{"compound": "Ti2RuSn", "space_group": "F-43m", "method": "r²SCAN", "net moment per formula unit [μB]": 2.01}
{"compound": "Ru11Lu3B4", "space_group": "No. 191", "method": "r²SCAN", "net moment per formula unit [μB]": 0.00}
{"compound": "AlTl2RbF6", "space_group": "No. 225", "method": "r2SCAN0", "magnetic moment [μB/formula unit]": 0.00}
{"compound": "Ag2Na", "space_group": "No. 227", "method": "r²SCAN", "total magnetic moment [μB per formula unit]": 0.00}